- Ba4Ag2Mn2O17As4 in No. 1: r²SCAN+U NV (300 K) 1.4e+20 cm^-3, energy separation to the next valence band of the same spin 0.33 eV, energy separation between the spin-up and spin-down valence-band maxima 0.20 eV
- VF4 in No. 55: r²SCAN+U+rVV10 NV (300 K) 2.3e+21 cm^-3, energy separation to the next valence band of the same spin 0.00 eV, energy separation between the spin-up and spin-down valence-band maxima 1.99 eV
- ZrCu3Fr2F12 in No. 166: r²SCAN NV (300 K) 5.1e+20 cm^-3, energy separation to the next valence band of the same spin 0.03 eV, energy separation between the spin-up and spin-down valence-band maxima 0.04 eV
- MnUO4 in Imma: r²SCAN+U NV (300 K) 6e+19 cm^-3, energy separation to the next valence band of the same spin 0.31 eV, energy separation between the spin-up and spin-down valence-band maxima 1.47 eV
- PuHgRbSe3 in No. 63: r²SCAN+rVV10 NV (300 K) 1.8e+19 cm^-3, energy separation to the next valence band of the same spin 0.08 eV, energy separation between the spin-up and spin-down valence-band maxima 1.16 eV
- CaGe2NbO7 in No. 5: r²SCAN NV (300 K) 9.3e+20 cm^-3